C8H10Br3Cu2NO2 (P-1) / r2SCAN+rVV10 / modulus of rigidity: 5.4 GPa / tensile modulus: 14.6 GPa / Poisson ratio (ν): 0.36 / density ρ: 2.77 g/cm3 / bulk modulus under hydrostatic loading: 15.7 GPa / elastic anisotropy (universal index): 8.0
Mn3Ni (P63/mmc) / r2SCAN / modulus of rigidity: 65.3 GPa / tensile modulus: 164 GPa / Poisson ratio (ν): 0.26 / density ρ: 7.16 g/cm3 / bulk modulus under hydrostatic loading: 114 GPa / elastic anisotropy (universal index): 0.30
orthorhombic LiAl5As4Se2 (#26) / r2SCAN+rVV10 / modulus of rigidity: 31 GPa / tensile modulus: 79 GPa
triclinic Gd6CoCl10 (#2) / r2SCAN+rVV10 / modulus of rigidity: 12.8 GPa / tensile modulus: 32.5 GPa / Poisson ratio (ν): 0.26 / density ρ: 4.81 g/cm3 / bulk modulus under hydrostatic loading: 21.2 GPa / elastic anisotropy (universal index): 2.9
orthorhombic CsCu5Se3 (#51) / r2SCAN / modulus of rigidity: 12.8 GPa / tensile modulus: 34.1 GPa / Poisson ratio (ν): 0.33 / density ρ: 6.16 g/cm3 / bulk modulus under hydrostatic loading: 33.3 GPa / elastic anisotropy (universal index): 1.5
ferrobustamite (Ca5FeSi6O18) / r2SCAN+U / modulus of rigidity: 51.5 GPa / tensile modulus: 133 GPa / Poisson ratio (ν): 0.29 / density ρ: 3.07 g/cm3 / bulk modulus under hydrostatic loading: 104 GPa / elastic anisotropy (universal index): 0.64
triclinic Bi4(P2Se6)3 (#2) / r2SCAN+rVV10 / modulus of rigidity: 14.7 GPa / tensile modulus: 36.6 GPa / Poisson ratio (ν): 0.25 / density ρ: 5.45 g/cm3 / bulk modulus under hydrostatic loading: 24.3 GPa / elastic anisotropy (universal index): 0.27
cubic NbW2Mo (#216) / r2SCAN / modulus of rigidity: 121 GPa / tensile modulus: 315 GPa / Poisson ratio (ν): 0.31 / density ρ: 14.2 g/cm3 / bulk modulus under hydrostatic loading: 272 GPa / elastic anisotropy (universal index): 0.23
trigonal PbTh2O2 (#164) / r2SCAN / modulus of rigidity: 35 GPa / tensile modulus: 96 GPa
tetragonal LaAgIn5 (#123) / r2SCAN / modulus of rigidity: 23.5 GPa / tensile modulus: 61.9 GPa / Poisson ratio (ν): 0.32 / density ρ: 7.53 g/cm3 / bulk modulus under hydrostatic loading: 55.8 GPa / elastic anisotropy (universal index): 0.24
orthorhombic Ca2Ni3 (#64) / r2SCAN / modulus of rigidity: 34 GPa / tensile modulus: 88 GPa
Sc2Sb (I4/mmm) / r2SCAN / modulus of rigidity: 37.2 GPa / tensile modulus: 95.2 GPa / Poisson ratio (ν): 0.28 / density ρ: 5.00 g/cm3 / bulk modulus under hydrostatic loading: 69.7 GPa / elastic anisotropy (universal index): 0.37
rhombohedral PbMgF6 (#148) / r2SCAN / modulus of rigidity: 26.2 GPa / tensile modulus: 57.4 GPa / Poisson ratio (ν): 0.10 / density ρ: 5.22 g/cm3 / bulk modulus under hydrostatic loading: 19.4 GPa / elastic anisotropy (universal index): 3.7
tetragonal Ti2Fe2CoIrGa2 (#115) / r2SCAN / modulus of rigidity: 128 GPa / tensile modulus: 317 GPa / Poisson ratio (ν): 0.23 / density ρ: 9.85 g/cm3 / bulk modulus under hydrostatic loading: 197 GPa / elastic anisotropy (universal index): 0.08
tetragonal Yb4As2O (#139) / r2SCAN / modulus of rigidity: 46.3 GPa / tensile modulus: 114 GPa / Poisson ratio (ν): 0.23 / density ρ: 9.28 g/cm3 / bulk modulus under hydrostatic loading: 69.6 GPa / elastic anisotropy (universal index): 0.24
monoclinic YWN3 (#11) / r2SCAN / modulus of rigidity: 46.3 GPa / tensile modulus: 121 GPa / Poisson ratio (ν): 0.30 / density ρ: 6.69 g/cm3 / bulk modulus under hydrostatic loading: 97.0 GPa / elastic anisotropy (universal index): 3.9
orthorhombic MnPd4 (#65) / r2SCAN / modulus of rigidity: 61 GPa / tensile modulus: 163 GPa
trigonal manganese(II) ferrocyanide (#162) / r2SCAN / modulus of rigidity: 31.2 GPa / tensile modulus: 81.8 GPa / Poisson ratio (ν): 0.31 / density ρ: 2.68 g/cm3 / bulk modulus under hydrostatic loading: 69.9 GPa / elastic anisotropy (universal index): 1.4
monoclinic NaCaTiTaO6 (#4) / r2SCAN / modulus of rigidity: 90 GPa / tensile modulus: 224 GPa
Cu3Mn4VTe8 (P-42m) / r2SCAN+rVV10 / modulus of rigidity: 15 GPa / tensile modulus: 37 GPa
Ti2SnO6 (P-31m) / r2SCAN / modulus of rigidity: 119 GPa / tensile modulus: 303 GPa / Poisson ratio (ν): 0.27 / density ρ: 5.33 g/cm3 / bulk modulus under hydrostatic loading: 219 GPa / elastic anisotropy (universal index): 0.16
cubic Y3MgC (#221) / r2SCAN / modulus of rigidity: 50.6 GPa / tensile modulus: 122 GPa / Poisson ratio (ν): 0.21 / density ρ: 4.05 g/cm3 / bulk modulus under hydrostatic loading: 70.3 GPa / elastic anisotropy (universal index): 0.01
U2O3 (P-3m1) / r2SCAN+U / modulus of rigidity: 60 GPa / tensile modulus: 155 GPa
hexagonal SrMgAu (#189) / r2SCAN / modulus of rigidity: 15.2 GPa / tensile modulus: 41.0 GPa / Poisson ratio (ν): 0.34 / density ρ: 6.46 g/cm3 / bulk modulus under hydrostatic loading: 43.4 GPa / elastic anisotropy (universal index): 0.54